First-principles data

r2SCAN predicts that the (001) surface of Ti3TaMo8 in Immm (14.3 Å film) has a surface energy σ of 3.81 J/m^2. r2SCAN+rVV10 gives W2MoSe4S2 in No. 156 a computed direct-gap volume deformation potential aV of -1.47 eV and a bulk modulus of 35.4 GPa. MACE-MPA-0+D3(BJ) (machine-learned potential) predicts that Hf2TiS6 in No. 164 ((0001) biaxial strain, ε = -1%) has a lowest ω_opt(Γ) (< 0 if imaginary) of 20.23 cm^-1. r2SCAN gives Li3PaPu3S8 in R-3m a mn* parallel to the (001) plane of 10 mₑ.